Within r2SCAN+rVV10, YIn2GeTe4 (P2/m, monoclinic) is found to have a plasma frequency of 2.20 eV, an RMS Fermi velocity of 3.79 ×10⁵ m/s, an interconnect figure of merit ρλ of 43.0 ×10⁻¹⁶ Ω m², a minimum plasma frequency of 1.78 eV, a ħω_p (max) of 2.51 eV and a product of bulk resistivity and mean free path (ρ0λ) along the optimal axis of 36.0 ×10⁻¹⁶ Ω m².

Within r²SCAN, Y2Pt3CuSn4 (P-4m2) is found to have a plasma frequency of 5.09 eV, an RMS Fermi velocity of 7.58 ×10⁵ m/s, an interconnect figure of merit ρλ of 14.8 ×10⁻¹⁶ Ω m², a minimum plasma frequency of 4.90 eV, a ħω_p (max) of 5.18 eV and a product of bulk resistivity and mean free path (ρ0λ) along the optimal axis of 14.2 ×10⁻¹⁶ Ω m².

Zn2CrN3 (Cmc2_1, orthorhombic) was studied in r²SCAN, where its plasma frequency equals 0.84 eV, its RMS Fermi velocity equals 1.50 ×10⁵ m/s, its interconnect figure of merit ρλ equals 113 ×10⁻¹⁶ Ω m², its minimum plasma frequency equals 0.56 eV, its ħω_p (max) equals 1.04 eV and its product of bulk resistivity and mean free path (ρ0λ) along the optimal axis equals 79.5 ×10⁻¹⁶ Ω m².

TiTa2Sn (Cmcm, orthorhombic) was studied in r²SCAN, where its plasma frequency equals 2.48 eV, its RMS Fermi velocity equals 2.21 ×10⁵ m/s, its interconnect figure of merit ρλ equals 19.3 ×10⁻¹⁶ Ω m², its minimum plasma frequency equals 1.84 eV, its ħω_p (max) equals 3.00 eV and its product of bulk resistivity and mean free path (ρ0λ) along the optimal axis equals 13.8 ×10⁻¹⁶ Ω m².